lanthanum magnesium aluminum sulfide La3MgAlS7 (space group P63, no. 173)
functional: hybrid DFT (HSE06)
unit cell volume (24 atoms): 552.7 Å³

Sc-Cu-Ni compound Sc3CuNi2 (space group P4/mmm, no. 123)
functional: vdW-DF3-opt2
unit cell volume: 94.73 Å³
number of formula units Z: 1

dhcp cobalt metal
functional: DFT (PBEsol)
unit cell volume: 41.38 Å³
number of atoms in the cell: 4

Ga4NPAs2 (space group P-4m2, no. 115)
functional: PET-MAD-S 1.6 (machine-learned potential)
unit cell volume (8 atoms): 150.9 Å³